Computed values

## LaGa4 [I4/mmm]
DFT-r2SCAN results
average net Bader charge per La atom: 1.49 e
average net Bader charge per Ga atom: -0.37 e

## Ag6Al5 [P-1]
DFT-r2SCAN results
L*: 89
colour parameter a*: -1
b* value: 4
C*ab: 4

## Ba2GeTe2S2 [P2_1/m]
r²SCAN+rVV10 results
one-dimensional r.m.s. amplitude of vibration of barium atoms at 298 K: 0.120 Å
one-dimensional r.m.s. amplitude of vibration of germanium atoms at 298 K: 0.107 Å
one-dimensional r.m.s. amplitude of vibration of tellurium atoms at 298 K: 0.130 Å
one-dimensional r.m.s. amplitude of vibration of sulfur atoms at 298 K: 0.116 Å

## Mg2TaVO6 [R3]
r²SCAN+U results
vib. free energy (50 K): 70 meV atom⁻¹
vib. free energy (100 K): 69 meV atom⁻¹
vib. free energy (200 K): 63 meV atom⁻¹
vib. free energy (298 K): 49 meV atom⁻¹
vib. free energy (600 K): -28 meV atom⁻¹
vib. free energy (1000 K): -186 meV atom⁻¹